## CuInGa4Te8 in P-42m, at 300 K
r²SCAN+rVV10 results
phonon thermal conductivity along the a axis: 4.9 W m-1 K-1
b-axis lattice thermal conductivity: 4.9 W m-1 K-1
c-axis lattice thermal conductivity: 3.3 W m-1 K-1